Formula; Symmetry; Theory; Result
YZrSb; P4/nmm; PBEsol; "unit cell volume 147.5 Å³; number of formula units Z 2"
monoclinic molybdenum(VI) dichloride dioxide (MoO2Cl2); Cc; r2SCAN+rVV10; unit cell volume (20 atoms) 416.8 Å³